Calculated properties

r²SCAN+rVV10 run on monoclinic Cs₅H₃At₂ (space group C2/m) finished: energy above hull = 37 meV/atom, density = 4.23 g/cm³, formation energy with spin-orbit coupling = -0.745 eV/atom